Pb2GeTe2Se in C2/c by GGA-PBEsol => avg. distance from Te to its 6 NNs 3.118 angstrom, avg. distance from Se to its 6 NNs 3.010 angstrom